{"compound": "AlFe5S8", "space_group": "#216", "system": "(511) slab, spin-paired calculation", "method": "GGA-PBEsol", "surface energy [J m⁻²]": 0.97}
{"compound": "IrAsTe", "space_group": "Pmn21", "system": "+2% biaxial strain in the (100) plane", "method": "optB86b-vdW", "average volume per atom [Å³/atom]": 21.4}
{"compound": "BHf2InTi", "space_group": "#123", "method": "r²SCAN", "solar-weighted absorptance of an optically thick sample [%]": 52, "visible light transmission (VLT) through a 10 nm film [%]": 19, "width of the hyperbolic frequency range [eV]": 0.00, "mean interband ε″ (800–2500 nm)": 17}
{"compound": "Au2Ir3La6", "space_group": "#12", "method": "r²SCAN", "color coordinate L*": 71, "a*": 14, "CIELAB yellow-blue coordinate b*": 9, "colour coordinate C* (CIELAB)": 16}